| formula | symmetry | system | theory | result |
|---|---|---|---|---|
| Cu4La4O4Se3S | P4mm | - | DFT (r2SCAN) | total magnetic moment per atom 0.00 μB per atom |
| SnCdS2 | P-4m2 | on the lattice of CdZnS2 | rev-vdW-DF2 | average vF 3.112 10⁵ m/s |